Simulation summary

Calculations on P4/mmm FePd(100) on P4/mmm FePt(100), fit 4 with r2SCAN+rVV10 yield a work of separation of 5.27 J/m², a shortest distance across of 2.65 Å and a contact potential of -0.827 eV.
With r2SCAN+rVV10, we obtain for P63/mmc C(0001) on P-4m2 AlInAs2(100) [zincblende (110)], fit 2 (remark: this method failed a lab check: work of separation) a work of separation of 0.248 J/m².
Calculations on Cu(001) on AlF3(11−20) (rhombohedral trifluoride structure) with r2SCAN+rVV10 (remark: this method failed a lab check: a work of adhesion's change between two substrates) yield a work of separation of 0.300 J/m², a work of adhesion (at most twice the metal's surface energy) of 0.305 J/m² and a contact angle of 148 degrees.
Calculations on a HoRh (100)/cubic LaAlO3 (100) stack with r2SCAN+rVV10 (remark: this method failed a lab check: work of separation) yield a work of separation of 2.16 J/m².